* Fe-B-W-Zr metallic glass (20 at.% B, 8 at.% W and 5 at.% Zr, balance Fe): DFT (r2SCAN) (remark: a learned potential made the glass) harmonic heat capacity (500 K) 0.400 J/(g K), harmonic heat capacity (600 K) 0.407 J/(g K)
* amorphous Ni52Si29Nb19: DFT (r2SCAN) (remark: a learned potential made the glass) harmonic heat capacity (100 K) 0.218 J/(g K), harmonic heat capacity (150 K) 0.303 J/(g K), harmonic heat capacity (200 K) 0.352 J/(g K), harmonic heat capacity (250 K) 0.380 J/(g K), harmonic heat capacity (300 K) 0.397 J/(g K), harmonic heat capacity (400 K) 0.416 J/(g K)
* a-Te-As-Sb (20 at.% As and 11 at.% Sb, balance Te): r2SCAN+rVV10 (remark: a learned potential made the glass) harmonic heat capacity (500 K) 0.212 J/(g K), harmonic heat capacity (600 K) 0.213 J/(g K)